Simulation summary

## La3CoSn (Pm-3m)
mBEEF results
conventional cell volume: 144.2 Å³
number of formula units Z: 1
volume per atom: 28.84 Å³

## Na₂GeMoN₄ (No. 82)
DFT (PBEsol) results
unit-cell volume: 226.7 Å³
number of formula units Z: 2

## BaHgFeAs₂ (No. 22)
PET-OMat-S (machine-learned potential) results
volume of the conventional unit cell: 492.8 Å³
number of formula units Z: 4

## WMoO₆ (No. 99)
SevenNet-l3i5 (machine-learned potential) results
volume of the unit cell: 116.4 Å³
number of formula units Z: 1

## MgTl₂As₂ (No. 166)
DFT (PBE) results
conventional cell volume (hexagonal axes, Z = 3): 417.3 Å³

## TiP (Fm-3m)
PET-MAD-S 1.6 (machine-learned potential) results
unit cell volume (Z = 4): 124.3 Å³
volume per atom: 15.53 Å³

## HfCuSn (No. 129)
DFT (r2SCAN) results
conventional cell volume (Z = 2): 111.6 Å³

## CsBe₂F₅ (No. 157)
DFT (PBE) results
cell volume: 130.4 Å³
number of formula units Z: 1